Calculated properties

HSE03 predicts that ordered Sr0.5Ca0.5Sn2Se3 (C2/m) (remark: doubtful: it includes the strain energy of another functional's geometry) has a ΔH_mix relative to CaSn2Se3 (Immm) and SrSn2Se3 (Immm) of -3.580 meV per atom.